- LiTl2SnBr6 (P21/c): r2SCAN+rVV10 net magnetization 0.0 μB/atom
- Ga1 Mn2 Pd8 (C2/m): PBEsol (remark: not the ground state) net magnetization 0.8 μB/atom
- Sc3PtN (Pm-3m): r2SCAN net magnetization 0.3 μB/atom
- Co6 La12 Sn1 (Im-3): r2SCAN net magnetization 0.0 μB/atom